First-principles data

Q: What does r2SCAN+rVV10 give for C4H12N2S2Zn in C2/c, #15?
A: The nitrogen electric field gradient (Vzz) is -5.87 ×10²¹ V/m², the nitrogen electric field gradient (EFG) asymmetry parameter is 0.49, the magnitude of the N quadrupole coupling constant is 2.90 MHz, the N NQR frequency ν_NQR (highest line) is 2.53 MHz, the zinc electric field gradient (Vzz) is -4.61 ×10²¹ V/m² and the zinc electric field gradient (EFG) asymmetry parameter is 0.23.

Task: estimate the r2SCAN+rVV10 result for RaGa2GeSe6 in P1, #1.
Answer: radium electric field gradient (Vzz) 2.58 ×10²¹ V/m², radium electric field gradient (EFG) asymmetry parameter 0.75, germanium electric field gradient (Vzz) 1.11 ×10²¹ V/m², germanium electric field gradient (EFG) asymmetry parameter 0.54, magnitude of the Ge quadrupole coupling constant 5.28 MHz and Ge NQR frequency ν_NQR (highest line) 0.859 MHz

Task: estimate the r2SCAN meta-GGA result for Mg5RhAu2In2 in P4/mbm, #127.
Answer: rhodium electric field gradient (Vzz) -10.3 ×10²¹ V/m², rhodium electric field gradient (EFG) asymmetry parameter 0.00, indium electric field gradient (Vzz) 7.21 ×10²¹ V/m², indium electric field gradient (EFG) asymmetry parameter 0.24, magnitude of the In quadrupole coupling constant 135 MHz and In NQR frequency ν_NQR (highest line) 22.3 MHz

Task: estimate the r2SCAN meta-GGA result for Ti4GaSnN2 in P-6m2, #187.
Answer: gallium electric field gradient (Vzz) -15.0 ×10²¹ V/m², gallium electric field gradient (EFG) asymmetry parameter 0.00, magnitude of the Ga quadrupole coupling constant 62.0 MHz, Ga NQR frequency ν_NQR (highest line) 31.0 MHz, tin electric field gradient (Vzz) -26.0 ×10²¹ V/m² and tin electric field gradient (EFG) asymmetry parameter 0.00

Q: What does r2SCAN meta-GGA give for Ti8MoBi2 in C2/m, #12?
A: The molybdenum electric field gradient (Vzz) is -19.4 ×10²¹ V/m², the molybdenum electric field gradient (EFG) asymmetry parameter is 0.38, the magnitude of the Mo quadrupole coupling constant is 10.3 MHz, the Mo NQR frequency ν_NQR (highest line) is 3.02 MHz, the bismuth electric field gradient (Vzz) is -14.2 ×10²¹ V/m² and the bismuth electric field gradient (EFG) asymmetry parameter is 0.36.

Q: What does r2SCAN meta-GGA give for BaPt2Sn2 in C2/m, #12?
A: The barium electric field gradient (Vzz) is -13.6 ×10²¹ V/m², the barium electric field gradient (EFG) asymmetry parameter is 0.34, the magnitude of the Ba quadrupole coupling constant is 77.8 MHz, the Ba NQR frequency ν_NQR (highest line) is 39.7 MHz, the tin electric field gradient (Vzz) is 15.0 ×10²¹ V/m² and the tin electric field gradient (EFG) asymmetry parameter is 0.10.

Task: estimate the r2SCAN+rVV10 result for BaAg3S3 in P63/m, #176.
Answer: silver electric field gradient (Vzz) 11.9 ×10²¹ V/m², silver electric field gradient (EFG) asymmetry parameter 0.28, barium electric field gradient (Vzz) -5.98 ×10²¹ V/m², barium electric field gradient (EFG) asymmetry parameter 0.00, magnitude of the Ba quadrupole coupling constant 34.1 MHz and Ba NQR frequency ν_NQR (highest line) 17.1 MHz

Q: What does r2SCAN meta-GGA give for LaZn3Ga3 in P21/m, #11?
A: The lanthanum electric field gradient (Vzz) is -3.00 ×10²¹ V/m², the lanthanum electric field gradient (EFG) asymmetry parameter is 0.81, the magnitude of the La quadrupole coupling constant is 15.0 MHz and the La NQR frequency ν_NQR (highest line) is 2.98 MHz.

Q: What does r2SCAN+rVV10 give for NbTeSe4 in C2/c, #15?
A: The niobium electric field gradient (Vzz) is -4.41 ×10²¹ V/m², the niobium electric field gradient (EFG) asymmetry parameter is 0.14, the magnitude of the Nb quadrupole coupling constant is 34.1 MHz, the Nb NQR frequency ν_NQR (highest line) is 5.67 MHz, the tellurium electric field gradient (Vzz) is 31.9 ×10²¹ V/m² and the tellurium electric field gradient (EFG) asymmetry parameter is 0.64.

Q: What does r2SCAN meta-GGA give for K2LiMnP2 in Ibam?
A: The phosphorus electric field gradient (Vzz) is 1.80 ×10²¹ V/m² and the phosphorus electric field gradient (EFG) asymmetry parameter is 0.82.

Q: What does r2SCAN meta-GGA give for KBaOsO4 in I4mm, #107?
A: The potassium electric field gradient (Vzz) is 0.87 ×10²¹ V/m², the potassium electric field gradient (EFG) asymmetry parameter is 0.00, the magnitude of the K quadrupole coupling constant is 1.27 MHz, the K NQR frequency ν_NQR (highest line) is 0.636 MHz, the barium electric field gradient (Vzz) is -0.73 ×10²¹ V/m² and the barium electric field gradient (EFG) asymmetry parameter is 0.03.

Task: estimate the r2SCAN meta-GGA result for PtSn4 in P4/nbm.
Answer: tin electric field gradient (Vzz) -5.06 ×10²¹ V/m² and tin electric field gradient (EFG) asymmetry parameter 0.29

Q: What does r2SCAN+rVV10 give for Ba4SbP2 in I-42d, #122?
A: The barium electric field gradient (Vzz) is -7.09 ×10²¹ V/m², the barium electric field gradient (EFG) asymmetry parameter is 0.65, the magnitude of the Ba quadrupole coupling constant is 40.4 MHz, the Ba NQR frequency ν_NQR (highest line) is 21.6 MHz, the antimony electric field gradient (Vzz) is 1.22 ×10²¹ V/m² and the antimony electric field gradient (EFG) asymmetry parameter is 0.00.

Q: What does r2SCAN meta-GGA give for BaMgPdZn2 in Imm2, #44?
A: The barium electric field gradient (Vzz) is 2.99 ×10²¹ V/m², the barium electric field gradient (EFG) asymmetry parameter is 0.49, the magnitude of the Ba quadrupole coupling constant is 17.1 MHz, the Ba NQR frequency ν_NQR (highest line) is 8.87 MHz, the magnesium electric field gradient (Vzz) is 0.47 ×10²¹ V/m² and the magnesium electric field gradient (EFG) asymmetry parameter is 0.97.

Q: What does r2SCAN+U give for NaLiCrCl6 in P312, #149?
A: The sodium electric field gradient (Vzz) is -0.09 ×10²¹ V/m², the sodium electric field gradient (EFG) asymmetry parameter is 0.00, the magnitude of the Na quadrupole coupling constant is 0.221 MHz, the Na NQR frequency ν_NQR (highest line) is 0.111 MHz, the lithium electric field gradient (Vzz) is 0.01 ×10²¹ V/m² and the chromium electric field gradient (Vzz) is 2.00 ×10²¹ V/m².

Task: estimate the r2SCAN+rVV10 result for Sc3Br7Cl in Cm.
Answer: chlorine electric field gradient (Vzz) -1.29 ×10²¹ V/m², chlorine electric field gradient (EFG) asymmetry parameter 0.06, magnitude of the Cl quadrupole coupling constant 2.54 MHz and Cl NQR frequency ν_NQR (highest line) 1.27 MHz